Simulation summary

crystal & symmetry & method & result \\
\hline
CoRhAs & F-43m & DFT (r2SCAN) & interband ε2 (3 eV) 11; interband ε2 (5 eV) 6.2 \\
Zn5Al2 & P4/mbm & DFT (r2SCAN) & interband ε2 (0.5 eV) 154; interband ε2 (0.75 eV) 89; interband ε2 (1 eV) 66; interband ε2 (1.25 eV) 52; interband ε2 (1.5 eV) 52; interband ε2 (2 eV) 24 \\
Ca2PtSn & P2_1/m, #11 & DFT (r2SCAN) & interband ε2 (0.5 eV) 29; interband ε2 (0.75 eV) 21; interband ε2 (1 eV) 23; interband ε2 (1.25 eV) 29; interband ε2 (1.5 eV) 21; interband ε2 (2 eV) 9.1 \\
NiPd2Zn4 & I4/mmm & DFT (r2SCAN) & interband ε2 (3 eV) 8.4; interband ε2 (5 eV) 5.7 \\
MgCu9Sb2 & R-3m, #166 & DFT (r2SCAN) & interband ε2 (3 eV) 10; interband ε2 (5 eV) 6.2 \\
V7Ga3H2 & Cmmm & DFT (r2SCAN) & interband ε2 (3 eV) 17; interband ε2 (5 eV) 7.7 \\
Sr2Ca5Sn3N2 & Cmmm & DFT (r2SCAN) & interband ε2 (0.5 eV) 9.8; interband ε2 (0.75 eV) 3.5; interband ε2 (1 eV) 4.5; interband ε2 (1.25 eV) 8.4; interband ε2 (1.5 eV) 11; interband ε2 (2 eV) 14 \\
ScMgB4 & Immm, #71 & DFT (r2SCAN) & interband ε2 (3 eV) 14; interband ε2 (5 eV) 5.0 \\